Computed values

We ran r2SCAN+rVV10 on R-3c Fe2O3(0001) on R-3m Sb2Te3(0001) and found that its work of interfacial separation is 0.61 J/m², its minimum interfacial distance is 2.76 Å and its interfacial dipole energy is 0.11 eV.
We ran r2SCAN+rVV10 on δ-NbN(100) grown on cubic NaF(100) (remark: this method failed a lab check: work of separation) and found that its work of interfacial separation is 1.38 J/m².
When P4/mbm V3B2(100) on Pnnm FeP2(001) is calculated with r2SCAN+rVV10 (remark: this method failed a lab check: work of separation), the work of interfacial separation is 5.38 J/m².
When cubic CrN(100) grown on cubic TiPtGe(100) is calculated with r2SCAN+rVV10, the work of interfacial separation is 1.59 J/m², the minimum interfacial distance is 2.02 Å and the interfacial dipole energy is -0.490 eV.